| formula | symmetry | case | theory | remark | result | experiment |
|---|---|---|---|---|---|---|
| Ba8La | I4/mmm | - | r²SCAN | - | minimum barium–lanthanum bond distance d_min 4.31 Å; closest Ba–Ba contact distance 4.34 Å | - |
| monoclinic rubidium sodium rhenium oxide Rb₂Na₃ReO₆ | C2/m | interstitial H | r²SCAN with HSE06 band edges | further charges may be stable | (1+/0) charge transition level above the VBM 2.14 eV; (1+/0) charge transition level below the CBM 1.40 eV | - |
| tetragonal NbZnAl₂ intermetallic | P4/mmm | - | r²SCAN | - | DOS at EF 0.37 per eV per atom | - |
| tetragonal HfZr₂Ni₄Bi₄ intermetallic | I-42m | - | r²SCAN | - | averaged LO-phonon energy ELO 28 meV | - |
| orthorhombic PtNi₂Al₃ intermetallic | Pmmm | In substituting for Al (next to 6 Al, 6 Ni and 2 Pt), 1 in 12 | MS-B86bl | - | average DOS within approximately ±0.4 eV of the Fermi level 0.409 states/eV per atom | - |
| BiGeSbO6 | P-31c | - | r²SCAN shifted to the HSE06 gap + spin-orbit coupling | - | real part of the refractive index at 589 nm with the electric field perpendicular to c 2.21; refractive index nc at 589 nm 2.23 | - |
| orthorhombic Fe₂Ir intermetallic | Cmcm | - | r²SCAN | - | density of states at the Fermi level with spin-orbit coupling 0.43 per eV per atom; E_coh with spin-orbit coupling 5.35 eV/atom | - |
| trigonal gallium chromium oxide Ga₄Cr₂O₉ | P-3c1 | - | r²SCAN+U | - | u_rms of Ga along c at 298 K 0.061 Å; 298 K rms displacement ⟨u_⊥c²⟩^(1/2) of gallium atoms 0.057 Å; u_rms of Cr along c at 298 K 0.055 Å; 298 K rms displacement ⟨u_⊥c²⟩^(1/2) of chromium atoms 0.051 Å; u_rms of O along c at 298 K 0.067 Å; 298 K rms displacement ⟨u_⊥c²⟩^(1/2) of oxygen atoms 0.062 Å | - |
| monoclinic tin tantalum oxide SnTaO₃ | C2 | F substituting for O, site 4c at 0.15 0.63 0.34 | HSE | further charges may be stable | (1+/0) charge transition level above the VBM 0.06 eV; (1+/0) charge transition level below the CBM 0.00 eV | - |
| orthorhombic niobium palladium telluride NbPdTe₅ | Pnma | - | r²SCAN+rVV10 | - | DOS at EF 0.28 per eV per atom | - |
| rhombohedral Ge₇Si₃ | R3m | +2.4% biaxial strain in the (11-20) plane | HSEsol | - | calculated band gap Eg 0.7 eV | - |
| monoclinic NiGa₂TeO₆ | C2/c | - | HSE | - | highest Ni on-site moment magnitude within atom-centered spheres 1.72 μB | - |
| Mg2Si2As3P | C2 | Nb on Si's site | r²SCAN with HSE06 band edges | - | zero-phonon line for electron capture in charge state +1 1.06 eV; structural relaxation energy after a defect of charge +1 captures an electron 0.13 eV; mean phonon energy ħω for electron capture at q = +1 33 meV; lower-bound estimate of the Huang–Rhys parameter S for electron trapping in charge state +1 4.0; classical nonradiative multiphonon (NMP) barrier for electron capture in charge state +1 1.61 eV; luminescence peak if a centre of charge +1 captures an electron radiatively 0.92 eV | - |
| hexagonal Cd₂Sb₂Se₃S₂ | P6₃mc | - | r²SCAN+rVV10 | - | net magnetization 0.0 μB per atom | - |
| monoclinic potassium strontium actinium oxide K₂SrAcO₄ | P2/m | - | r²SCAN | - | total ms (with SOC) 0.76 μB per formula unit | - |
| Mg2V4O9 | Cc | - | r²SCAN+U | - | net magnetization 0.4 μB per atom | - |
| orthorhombic Ni₄Pd intermetallic | Immm | - | r²SCAN+rVV10 | - | net magnetization 0.7 μB per atom | - |
| amorphous Si₁₈.₂Mg₁₂Y₈.₅O₆₁.₂ | - | - | a learned potential | - | density (d) 3.264 g/cm³; atomic number density ρ0 77.364 atoms/nm³; mean coordination number (CN) of cations 4.853 | - |
| orthorhombic copper indium sulfide CuInS₂ | Pnma | - | r²SCAN shifted to the HSE06 gap | - | RI (long-wavelength limit) 3.04; high-frequency dielectric constant ε∞ 9.24; n at 589 nm 3.65; birefringence in the long-wavelength limit 0.238; birefringence at a wavelength of 589 nm 0.619; E_onset (direct absorption, α = 1/μm) 1.43 eV | CuInS2 (I-42d): size of the birefringence = 0.0082 (ne < no); CuInS2 (chalcopyrite, I-42d): refractive index = 2.6, electronic permittivity = 6.3 (from refractive index squared) |
| triclinic sodium iron oxide Na₇Fe₃O₈ | P-1 | - | r²SCAN | - | magnetic ordering temperature in the mean-field approximation 890 K; Weiss temperature -837 K; magnon bandwidth W 108 meV; highest magnon speed 31 km s⁻¹; minimum spin-wave velocity 5.6 km s⁻¹ | - |
| trigonal Mg₂SiO₄ | P-3m1 | -1.6% biaxial strain in the (0001) plane | GGA-PBEsol | - | electron effective mass 0.41 mₑ | - |
| monoclinic silver copper bromide AgCuBr₄ | C2/c | - | HSE | - | highest Cu on-site moment magnitude within atom-centered spheres 0.56 μB; highest Ag on-site moment magnitude within atom-centered spheres 0.29 μB; highest Br on-site moment magnitude within atom-centered spheres 0.20 μB | - |
| ZnAl2Si2 | Cmcm | - | r²SCAN | - | crystal density 3.31 g/cm³; decomposition energy (negative if stable) 36 meV per atom; cohesive energy Ec 3.56 eV/atom; DOS(EF) 0.21 per eV per atom | - |
| orthorhombic strontium niobium oxide Sr₃Nb₂O₇ | Cmcm | - | r²SCAN | - | area-weighted mean surface energy from the Wulff construction 1.06 J/m²; percentage of total facet area from the dominant form in the equilibrium morphology 33 %; flatness of the crystal's equilibrium form 1.194; Wulff shape elongation 1.05; degree of sphericity of the equilibrium crystal habit 0.91; energy of formation of a 5 nm nanocrystal -2.949 eV/atom | - |